DFT results

[r²SCAN] Ca2Ga3Si (Cm): formation enthalpy = -0.49 eV/atom
[r²SCAN] ZB indium phosphide, complex formed by the indium vacancy and a beryllium substitutional on indium (VIn–BeIn) (remark: Be_In–v_In can rearrange into a lower defect; v_In can rearrange into a lower defect): binding energy (Be_{In}⁻¹ + V_{In}⁻² → (Be_{In}–V_{In})⁻³, positive = bound) = -0.30 eV
[r2SCAN+U] α-lithium iron phosphate, for T = 300 K: lattice thermal conductivity (kL) = 3.2 W/(m K), lattice thermal conductivity without isotope scattering = 3.3 W/(m K), lattice thermal conductivity at a grain size of 100 nm = 2.7 W/(m K), lattice contribution to the thermal diffusivity = 1.2 mm²/s, constant-volume volumetric heat capacity ρc_v = 2.74 MJ/(m³ K)
[PET-MAD-S 1.6 (machine-learned potential)] RbTlHfF6 (P312): wavenumber of the lowest-lying optical phonon at the Brillouin zone centre (negative if imaginary) = -42.37 cm^-1
[r²SCAN] La2Rh4GaSn3 (P-4m2): ωp = 3.63 eV, vF,rms = 3.93 ×10⁵ m/s, product of electrical resistivity ρ and carrier mean free path λ = 15.8 ×10⁻¹⁶ Ω m², lowest free-carrier plasma energy = 2.20 eV, largest principal value of ωp = 4.16 eV, ρλ product along the best axis = 12.0 ×10⁻¹⁶ Ω m²
[r2SCAN+rVV10] CdI2-type hafnium disulfide: bandgap pressure coefficient αP = -144 meV/GPa, calculated change in band gap per unit volumetric strain = 4.27 eV, calculated direct-gap volume deformation potential aV = 1.99 eV, K = 29.6 GPa [experimental value: bulk modulus 31.9 GPa]
[r²SCAN] LaPtAuIn₂ (P4/nmm): colour parameter L* = 79, CIELAB a* (+ red, − green) = 0.00, b* value = 13, C* value in CIELAB color space = 13
[r2SCAN with HSE06 band edges] lutetium pyrogermanate (P1̄), lutetium on the germanium site (LuGe), Wyckoff 2i, at 0.23 0.94 0.35 in direct coordinates: number of unpaired spins in charge state +2 = 1, number of unpaired spins in charge state +1 = 0.00, number of unpaired spins in charge state 0 = 1, number of unpaired spins in charge state -1 = 0.00